First-principles data

We ran r2SCAN+D3(BJ) on a neutral Ta antisite on the Nb site (TaNb) (site 2 of 2) in TaNb2WS8 (R3m, No. 160) (36-atom cell) and found that its density of states within about 0.4 eV of the Fermi energy is 0.501 states/eV per atom. When CuBiO2 (P6_3/mmc, No. 194) is calculated with HSE06, the lattice parameter a is 3.701 Å, the lattice parameter c is 11.60 Å, the mass per unit volume is 7.349 g/cm3 and the mean nearest-neighbor separation is 1.964 Å.